| compound | space group | method | result |
|---|---|---|---|
| Sc2Mg3In | Fmmm | r²SCAN | field gradient Vzz (In) 8.40 ×10²¹ V/m²; field gradient's asymmetry (In) 0.37; quadrupole coupling size (In) 157 MHz; highest NQR line (In) 25.8 MHz |
| Pt2GaGe3 | P-4m2 | r²SCAN | volume 18 Å³/atom |